| Compound | Space group | Case | Method | Remark | Result |
|---|---|---|---|---|---|
| MgGeN2 | I-42d | Ge on N's site, in equilibrium with the phases into which the crystal would decompose | r2SCAN with HSE06 band edges | - | formation energy with Fermi level at valence band top (charge +2) 2.35 eV; formation energy with Fermi level at valence band top (charge +1) 3.18 eV; formation energy with Fermi level at valence band top (charge 0) 4.79 eV; formation energy with Fermi level at valence band top (charge -1) 7.58 eV |
| Ag3P6Si3Sn2 | No. 217 | Se on the P site, at the allowed chemical potentials that minimize its formation energy | r2SCAN with HSE06 band edges | - | formation energy with Fermi level at valence band top (charge +1) 0.99 eV; formation energy with Fermi level at valence band top (charge -1) 1.76 eV |
| LuNaS2 | No. 166 | Na-site vacancy, at the allowed chemical potentials that minimize its formation energy | r2SCAN with HSE06 band edges | further charges may be stable | formation energy with Fermi level at valence band top (charge +1) 1.33 eV; formation energy with Fermi level at valence band top (charge -1) 1.67 eV |
| tetragonal perovskite O3SrZr | - | Sm on the Sr site, at the allowed chemical potentials that minimize its formation energy | r2SCAN with HSE06 band edges | The perfect crystal gains by a distortion that a defect or a carrier set off in another calculation, so it is probably unstable at 0 K, and these numbers are for the undistorted form | formation energy with Fermi level at valence band top (charge +1) -4.27 eV; formation energy with Fermi level at valence band top (charge 0) 0.95 eV |
| pyrochlore Bi2O7Pt2 | - | Pt antisite on the Bi site, μi fixed by the host's decomposition phases | r2SCAN with HSE06 band edges | - | formation energy with Fermi level at valence band top (charge +1) 1.07 eV; formation energy with Fermi level at valence band top (charge -1) 2.45 eV |
| Ag2AsCuO4 | No. 1 | Mg on the Cu site, at the allowed chemical potentials that minimize its formation energy | r2SCAN with HSE06 band edges | further charges may be stable | formation energy with Fermi level at valence band top (charge 0) 1.00 eV |
| C | Fd-3m | interstitial Ni, in the growth that favours it most | r2SCAN with HSE06 band edges | further charges may be stable | formation energy with Fermi level at valence band top (charge +2) 13.93 eV; formation energy with Fermi level at valence band top (charge +1) 13.72 eV |
| GeSb2Te4 | No. 160 | As on the Ge site, at the allowed chemical potentials that minimize its formation energy | r2SCAN+rVV10 with HSE06 band edges | further charges may be stable | formation energy with Fermi level at valence band top (charge +1) 0.46 eV; formation energy with Fermi level at valence band top (charge 0) 0.86 eV |
| ordered Ga0.5Al0.5Sb | No. 122 | Ga antisite on the Al site, at the allowed chemical potentials that minimize its formation energy | r2SCAN+rVV10 with HSE06 band edges | - | formation energy with Fermi level at valence band top (charge 0) -0.02 eV; formation energy with Fermi level at valence band top (charge -2) 3.62 eV |
| MgSc2S4 | Fd-3m | Sc on Mg's site, in the growth that favours it most | r2SCAN with HSE06 band edges | - | formation energy with Fermi level at valence band top (charge +1) -1.49 eV; formation energy with Fermi level at valence band top (charge 0) 1.10 eV |
| As2O5 | P212121 | F on O's site, site 4a at 0.1 0.32 0.54, in equilibrium with the phases into which the crystal would decompose | r2SCAN with HSE06 band edges | further charges may be stable | formation energy with Fermi level at valence band top (charge +1) -2.06 eV; formation energy with Fermi level at valence band top (charge -1) 4.97 eV |
| ordered In0.5Al0.5As | No. 160 | Al antisite on the In site, at the allowed chemical potentials that minimize its formation energy | r2SCAN+rVV10 with HSE06 band edges | - | formation energy with Fermi level at valence band top (charge 0) -0.10 eV |
| Se3Zr | No. 11 | O on the Se site, lattice site 2e (0.74, 0.25, 0.45), growth environment where the defect forms most readily | r2SCAN+rVV10 with HSE06 band edges | - | formation energy with Fermi level at valence band top (charge 0) 1.70 eV; formation energy with Fermi level at valence band top (charge -1) 2.93 eV; formation energy with Fermi level at valence band top (charge -2) 4.40 eV |
| ordered Hg0.5Cd0.5Te | No. 31 | Te antisite on the Hg site, at the allowed chemical potentials that minimize its formation energy | r2SCAN+rVV10 with HSE06 band edges | - | formation energy with Fermi level at valence band top (charge +2) 1.04 eV; formation energy with Fermi level at valence band top (charge +1) 1.05 eV; formation energy with Fermi level at valence band top (charge 0) 1.19 eV; formation energy with Fermi level at valence band top (charge -1) 2.20 eV; formation energy with Fermi level at valence band top (charge -2) 3.06 eV |
| AgAsO6Te | No. 163 | Sb on the Te site, μi fixed by the host's decomposition phases | r2SCAN with HSE06 band edges | further charges may be stable | formation energy with Fermi level at valence band top (charge -1) 1.79 eV |
| CuPN2 | I-42d | C on N's site, in equilibrium with the phases into which the crystal would decompose | r2SCAN with HSE06 band edges | - | formation energy with Fermi level at valence band top (charge -1) 3.41 eV |
| Mg2PN3 | Cmc21 | interstitial H, in the growth that favours it most | r2SCAN with HSE06 band edges | - | formation energy with Fermi level at valence band top (charge +1) -0.24 eV; formation energy with Fermi level at valence band top (charge 0) 3.42 eV; formation energy with Fermi level at valence band top (charge -1) 5.47 eV |
| Ag3Ge3P6Sn2 | No. 217 | Ag-site vacancy, at the allowed chemical potentials that minimize its formation energy | r2SCAN with HSE06 band edges | - | formation energy with Fermi level at valence band top (charge 0) 0.31 eV; formation energy with Fermi level at valence band top (charge -1) 0.34 eV |
| spinel N4Si3 | - | P on the N site, at the allowed chemical potentials that minimize its formation energy | r2SCAN with HSE06 band edges | further charges may be stable | formation energy with Fermi level at valence band top (charge +3) 0.96 eV; formation energy with Fermi level at valence band top (charge +2) 2.09 eV; formation energy with Fermi level at valence band top (charge +1) 3.32 eV; formation energy with Fermi level at valence band top (charge 0) 5.11 eV; formation energy with Fermi level at valence band top (charge -1) 9.60 eV |
| BaZnPF | P4/nmm | F vacancy, in the growth that favours it most | r2SCAN with HSE06 band edges | - | formation energy with Fermi level at valence band top (charge +1) -0.65 eV; formation energy with Fermi level at valence band top (charge 0) 0.56 eV |
| defect chalcopyrite Al2Te4Zn | - | Te antisite on the Zn site, at the allowed chemical potentials that minimize its formation energy | r2SCAN+rVV10 with HSE06 band edges | - | formation energy with Fermi level at valence band top (charge +2) 0.56 eV; formation energy with Fermi level at valence band top (charge +1) 0.75 eV; formation energy with Fermi level at valence band top (charge 0) 1.40 eV; formation energy with Fermi level at valence band top (charge -1) 2.90 eV; formation energy with Fermi level at valence band top (charge -2) 4.44 eV |
| CuInS5Zn3 | No. 1 | Mg on the In site, 1a site (0.5, 0.06, 0.8), most favorable growth conditions for the defect | r2SCAN with HSE06 band edges | - | formation energy with Fermi level at valence band top (charge 0) 1.00 eV; formation energy with Fermi level at valence band top (charge -1) 1.14 eV |
| ordered In0.5Al0.5N | No. 33 | Sn on the In site, μi fixed by the host's decomposition phases | r2SCAN with HSE06 band edges | - | formation energy with Fermi level at valence band top (charge +1) -1.81 eV; formation energy with Fermi level at valence band top (charge 0) 0.93 eV |
| AlGePSr2 | No. 11 | Ge antisite on the Al site, at the allowed chemical potentials that minimize its formation energy | r2SCAN+rVV10 with HSE06 band edges | - | formation energy with Fermi level at valence band top (charge +1) 0.54 eV; formation energy with Fermi level at valence band top (charge 0) 1.01 eV |